Calculated properties

monoclinic Cs2FeGaS4 [C2, No. 5] by r²SCAN+rVV10 -> E_above_hull 60 meV atom⁻¹, cohesive energy per atom 3.86 eV per atom, ρ 3.62 g/cm3
orthorhombic Ba2Sr2La2Cu6O13 [Fmm2, No. 42] by r2SCAN meta-GGA -> E_above_hull 25 meV atom⁻¹, cohesive energy per atom 5.10 eV per atom, ρ 6.16 g/cm3
Pb2Hf3S8 [C2/m] by r²SCAN+rVV10 -> E_above_hull 39 meV atom⁻¹, cohesive energy per atom 5.34 eV per atom, ρ 6.21 g/cm3, SOC-corrected formation energy -1.389 eV per atom
FeBr2Cl [Imm2] by r²SCAN+U+rVV10 -> E_above_hull 60 meV atom⁻¹, ρ 3.86 g/cm3
rhombohedral GdSiO [R-3m, No. 166] by r2SCAN meta-GGA -> E_above_hull 0.0 meV atom⁻¹, cohesive energy per atom 6.14 eV per atom, ρ 6.25 g/cm3
monoclinic Li3Fe2RhO6 [C2/m, No. 12] by r²SCAN+U -> E_above_hull 3 meV atom⁻¹, ρ 5.01 g/cm3
Ba2Sc2O5 [Ima2] by r2SCAN meta-GGA -> E_above_hull 33 meV atom⁻¹, cohesive energy per atom 6.33 eV per atom, ρ 5.03 g/cm3
AgInGeSe4 [I-4] by r²SCAN+rVV10 -> E_above_hull 19 meV atom⁻¹, cohesive energy per atom 3.37 eV per atom, ρ 5.31 g/cm3